Computed values

1. intermetallic HfMnRhCo (space group F-43m, #216): r²SCAN cell volume 237.6 Å³, number of formula units Z 4
2. 3C-Ag: PET-OMat-S (machine-learned potential) unit cell volume 71.45 Å³, number of atoms in the cell 4
3. lanthanum osmium platinum silicide (LaOsPtSi2) (space group I-4m2, #119): r2SCAN+rVV10 unit cell volume 177.2 Å³, number of formula units Z 2
4. silver cadmium indium sulfide (AgCd2InS4) (space group Cm, #8): r²SCAN cell volume V (16 atoms) 400.6 Å³
5. Si (space group C2/m, #12): HSE06 cell volume V (12 atoms) 258.3 Å³
6. L21 AlVMn2: LDA unit-cell volume (Z = 4) 183.3 Å³, volume per atom 11.46 Å³
7. Remeika phase Sn13Co4Sm3: r²SCAN unit cell volume (40 atoms) 867.6 Å³
8. intermetallic Ni5Pd2 (space group Ibam, #72): r²SCAN conventional cell volume 340.8 Å³, number of formula units Z 4
9. AgCuBeSiTe4 (space group I-4): r2SCAN+rVV10 volume of the unit cell (Z = 2) 418.2 Å³, volume per atom 26.14 Å³
10. fluorite-type SrF2: PBEsol+D3(BJ) conventional cell volume (Z = 4) 185.7 Å³
11. indium aluminum antimonide (InAlSb2) (space group P-4m2, #115): PET-OMat-S (machine-learned potential) unit-cell volume 132.8 Å³, number of formula units Z 1
12. gallium aluminum antimonide (Ga3AlSb4) (space group Pmm2, #25): PET-MAD-S 1.6 (machine-learned potential) unit cell volume 232.6 Å³, number of formula units Z 1